First-principles data

| Compound | Symmetry | System | Method | Remark | Result |
|---|---|---|---|---|---|
| orthorhombic WTiGe₂Si₂ | #22 | - | GGA-PBEsol | - | volume 14.3 Å³ per atom |
| tetragonal PdIrFe | #129 | - | r²SCAN | - | mean Bader basin volume (Fe) 9.9 Å³; mean Bader basin volume (Ir) 15.9 Å³; mean Bader basin volume (Pd) 15.8 Å³ |
| sapphire (alumina) | - | vacancy–Si complex (V_O–Si_Al) | HSE | Si_Al–v_O(-3) can rearrange into a lower defect; Si_Al–v_O can rearrange into a lower defect | net spin moment (charge -3) 0 μB |
| tetragonal NiPt₂CoFe₂ | #99 | - | PBEsol+DMFT | - | largest lasting moment of a d shell in the paramagnet 2.617 μB; largest instantaneous moment of a d shell 2.838 μB |
| triclinic NbNa₂Se₃ | #2 | - | r²SCAN | - | strongest hopping in the frontier d bands 0.751 eV; spread of the frontier d orbitals' levels 0.05 eV; width W of the frontier d bands 2.09 eV; dimensions in which the strong hoppings join the ions 0.00 |
| orthorhombic MnRb₂O₃ | #63 | at 300 K | r²SCAN+U | - | frequency below which heat is carried (50%) 204 cm-1; frequency below which heat is carried (90%) 505 cm-1 |
| trigonal CdTmKBr₆ | #163 | - | r²SCAN+rVV10 | - | distance to the next valence band 0.00 eV |
| rhombohedral tricalcium tungstate (Ca₃WO₆) | #148 | at 600 K | r²SCAN | - | lattice thermal conductivity within one 100 nm grain (a) 2.7 W/(m K); lattice thermal conductivity within one 100 nm grain (b) 2.7 W/(m K); lattice thermal conductivity within one 100 nm grain (c) 2.4 W/(m K) |
| tetragonal ordered Mg₀.₅Zn₀.₅Se | #115 | - | GGA-PBEsol | - | lowest optical phonon at the zone centre (negative if imaginary) 70.07 cm⁻¹; mean lattice thermal conductivity at 300 K 12.57 W/(m K); lattice thermal conductivity across the c axis at 300 K 13.29 W/(m K); lattice thermal conductivity along the c axis at 300 K 11.13 W/(m K); mean lattice thermal conductivity at 300 K with a single isotope of each element 13.17 W/(m K) |
| trigonal BiSF | #156 | free-standing 2D crystal, 3 layers | DFT-LDA | doubtful | surface electron affinity 6.96 eV |
| Fd-3m LaNi2(111) on Fm-3m CaF2(111) | - | - | r²SCAN+rVV10 with HSE06 band edges | this method failed a lab check: a barrier's change between two metals on one substrate | electron barrier 2.28 eV; hole barrier 7.21 eV |
| Na2Cd3O4 | C2/m | - | r²SCAN | - | energy above hull 22 meV/atom; cohesive energy 3.15 eV/atom; density 5.70 g/cm³ |
| CrP2Se6 | R3 | - | HSE | - | calculated gap of one spin 2.65 eV |
| Y3Ru2Ga4 | C2/m | - | r²SCAN | - | states at the Fermi level per eV per atom of its element (Y 4d) 0.48; states at the Fermi level per eV per atom of its element (Ru 4d) 0.49; states at the Fermi level per eV per atom of its element (Ga 4s) 0.024; states at the Fermi level per eV per atom of its element (Ga 4p) 0.29 |
| orthorhombic ZrGeTeSe₃ | #36 | at 600 K | r²SCAN+rVV10 | - | median free path (heat carriers) 23 nm; median speed (heat carriers) 1.8 km/s; median lifetime (heat carriers) 11 ps |
| B1 hafnium carbide | - | - | r²SCAN | - | calculated band gap 0.00 eV |